DFT results

ZnBr₃ (#5) by PBEsol => calculated smallest direct gap 2.404 eV
GdCuO2 (P63/mmc) by r²SCAN => nearest neighbours (Cu–O) 1.80 Å, nearest neighbours (Gd–O) 2.33 Å
PtMoSe3Te (Pm) by r2SCAN+rVV10 => energy of formation -0.16 eV/atom
B1 rubidium fluoride by optB88-vdW => bulk modulus 31 GPa; vs observed: bulk modulus 26.2 GPa (NaCl structure, 298 K, adiabatic)
Sr₂IrSbN (#123) by r2SCAN+rVV10 => nearest neighbours (Ir–N) 1.85 Å, nearest neighbours (Sr–N) 2.85 Å, nearest neighbours (Sr–Sb) 3.40 Å
Sn₄I₇Br (#156) by r2SCAN+rVV10 shifted to the HSE06 gap => refractive index at 589 nm (across c) 2.90, refractive index at 589 nm (along c) 2.81
(001) Rb₂Pt₂In surface (#71) by r2SCAN+rVV10 => surface energy 0.31 J/m2
Cs2Na(CO3)2 (R-3m) by r²SCAN => plasma frequency 0.48 eV, rms Fermi velocity 0.40 ×10⁵ m/s, resistivity times mean free path 92.3 ×10⁻¹⁶ Ω m², lowest plasma frequency 0.18 eV, highest plasma frequency 0.58 eV, resistivity times mean free path along best axis 66.3 ×10⁻¹⁶ Ω m²
Rb₂PuO₂F₄ (#12) by r²SCAN => sizes of spin moments (with spin-orbit coupling, Pu) 1.52 μB, net spin moment (with spin-orbit coupling) 1.87 μB per formula unit
Sr3CaPd8 (R3m) by r²SCAN => reflectance (450 nm) 45 %, reflectance (550 nm) 60 %, reflectance (633 nm) 59 %, reflectance (650 nm) 58 %
CuCd2GaTe4 (I-42m) by HSE06 => calculated band gap 1.34 eV
Co2NiAl3 (C2/m), -4.5% biaxial strain in the (001) plane, other dimensions held by r2SCAN+rVV10 => density of states within about 0.2 eV of the Fermi level 0.348 states/eV per atom, energy relative to the unstrained cell 70.95 meV/atom, mean in-plane stress, positive in tension -24.05 GPa
Ba₄PdO₆ (#167), at 300 kelvin by r²SCAN => lattice thermal conductivity (a) 2.7 W/(m K), lattice thermal conductivity (b) 2.7 W/(m K), lattice thermal conductivity (c) 3.3 W/(m K)
AuOF (#148), small electron polaron by r²SCAN (remark: no self-trapped carrier was found) => trapping energy 0.00 eV
CaPdIrO₆ (#163) by r²SCAN => mean electron mass 38.00 m_e
the interface of ScSi(010) on Si(001) by HSE06 (remark: an idealized interface; the same calculation in r2SCAN failed its lab check) => electron barrier -0.01 eV, hole barrier 1.16 eV